Simulation summary

Ca2CuAl2Si3 in P3m1 by GGA-PBEsol => volume of the unit cell 161.8 Å³, number of atoms in the cell 8
ErCoSi2 in Cmcm by r2SCAN+rVV10 => cell volume V 249.6 Å³, number of atoms in the cell 16
B20 AlPt by r²SCAN => unit-cell volume (8 atoms) 116.1 Å³
SiO2 in No. 5 by MACE-MPA-0 (machine-learned potential) => conventional cell volume (24 atoms) 380.8 Å³
TiW2 in I4/mmm by PET-OMAD-S (machine-learned potential) => volume of the unit cell 94.01 Å³, number of formula units Z 2
SnPt4Zr4GeSi2 in No. 6 by GGA-PBEsol => conventional cell volume 233.3 Å³, number of formula units Z 1, volume per atom 19.44 Å³
Ni3MoO6 in P-1 by r2SCAN+U => unit cell volume 818.4 Å³, number of atoms in the cell 80, volume per atom 10.23 Å³
MoO5Te in No. 14 by r2SCAN+rVV10 => volume of the conventional unit cell 376.3 Å³, number of formula units Z 4, volume per atom 13.44 Å³
NbPO5 in P4/nmm by SevenNet-l3i5+D3(BJ) (machine-learned potential) => unit-cell volume 173.9 Å³, number of formula units Z 2
cubic TaC by TPSS => volume of the conventional unit cell (8 atoms) 89.42 Å³, volume per atom 11.18 Å³
YZrPtPd in F-43m by vdW-DF2 => cell volume V 344.8 Å³, number of formula units Z 4, volume per atom 21.55 Å³
C2CdN2 in P42/mnm by r2SCAN+D3(BJ) => unit-cell volume 187.9 Å³, number of atoms in the cell 10, volume per atom 18.79 Å³